DFT results

ScNiAl5 (space group P4/mmm, #123); r2SCAN; cell volume V: 112.4 Å³; number of formula units Z: 1
In3GaV4O16 (space group C2, #5); HSE06; volume of the unit cell: 510.1 Å³; number of formula units Z: 2
Tl2VOF5 (space group Imm2, #44); r2SCAN+rVV10; cell volume: 374.2 Å³; number of formula units Z: 2
Cs2NaSb7 (space group P1, #1); HSEsol; unit cell volume: 418.4 Å³; number of atoms in the cell: 10; volume per atom: 41.84 Å³
GaZr2MoN5 (space group P1, #1); r2SCAN; unit cell volume (72 atoms): 887.0 Å³
CrN (space group P6_3/mmc, #194); r2SCAN; cell volume: 70.32 Å³; number of formula units Z: 4
HfPdGeSi (space group Pmn2_1, #31); HISS; conventional cell volume: 137.7 Å³; number of atoms in the cell: 8
Hf3TeSe (space group P4/mmm); r2SCAN+rVV10; unit-cell volume (10 atoms): 227.5 Å³; volume per atom: 22.75 Å³
HfV2O6 (space group P42/mnm); r2SCAN+U; unit cell volume (18 atoms): 192.8 Å³; volume per atom: 10.71 Å³
ZnAl2GeSe6 (space group P2, #3); r2SCAN+rVV10; cell volume V: 1960 Å³; number of formula units Z: 8
Ba2Zn (space group I4/mmm, #139); PBEsol; conventional cell volume (6 atoms): 241.0 Å³
LiTbSe2 (space group R-3m); PET-OMat-S (machine-learned potential); cell volume V (hexagonal axes): 281.9 Å³; number of formula units Z: 3
BaAu2GaIn (space group F222, #22); HSE06; cell volume: 503.0 Å³; number of atoms in the cell: 20; volume per atom: 25.15 Å³
Zr4CoCuP2 (space group Pm, #6); r2SCAN; cell volume (8 atoms): 135.2 Å³
K2Be2TeS4 (space group C2/m, #12); r2SCAN+rVV10; cell volume (Z = 2): 418.7 Å³
Mg2ZnO3 (space group Immm, #71); r2SCAN+D3(BJ); conventional cell volume: 111.7 Å³; number of formula units Z: 2
Rh2B (space group Pnma, #62); r2SCAN; unit-cell volume (Z = 4): 137.6 Å³
In2O3 (space group Pbcn); r2SCAN; unit-cell volume: 246.8 Å³; number of atoms in the cell: 20; volume per atom: 12.34 Å³
Dy4Ge3S12 (space group R3c, #161); r2SCAN; unit cell volume (hexagonal axes, 114 atoms): 2454 Å³; volume per atom: 21.53 Å³
ScInGa2S6 (space group R3, #146); SevenNet-0 (machine-learned potential); cell volume V (hexagonal axes, Z = 3): 610.3 Å³; volume per atom: 20.34 Å³
Mg15Hf (space group P-6m2, #187); r2SCAN; unit cell volume: 358.6 Å³; number of atoms in the cell: 16; volume per atom: 22.41 Å³
CdZn5S4Te2 (space group Cm); AM05; volume of the unit cell (24 atoms): 564.7 Å³; volume per atom: 23.53 Å³
PbCoO(PO4) (space group C2/c); r2SCAN+U; unit cell volume (32 atoms): 390.7 Å³
V6MoTc2 (space group C2/m, #12); r2SCAN; unit cell volume: 244.4 Å³; number of formula units Z: 2
ZnS (space group P6_3mc, #186); SevenNet-0 (machine-learned potential); unit-cell volume (32 atoms): 648.0 Å³
BaTiMnSb2O (space group Pmmm, #47); PBEsol; volume of the conventional unit cell: 130.0 Å³; number of atoms in the cell: 6
PdGe2 (space group Pnnm, #58); HSE12s; cell volume V: 104.6 Å³; number of atoms in the cell: 6
CuGa3As2Se2 (space group P-4m2, #115); LDA; volume of the unit cell (8 atoms): 173.7 Å³
Zn3As2 (space group P4_2/nmc, #137); PET-MAD (a learned potential that was trained on r2SCAN), at its own relaxed structure and not DFT's; volume of the conventional unit cell (Z = 8): 812.0 Å³; volume per atom: 20.30 Å³
γ-Cu5Zn8; PBEsol; conventional cell volume: 658.8 Å³; number of formula units Z: 4
Ti4AuAsN2 (space group P-6m2, #187); PBEsol; unit cell volume: 102.4 Å³; number of formula units Z: 1; volume per atom: 12.80 Å³
ScAsO4 (space group P2/c, #13); PBE; volume of the conventional unit cell (Z = 2): 127.8 Å³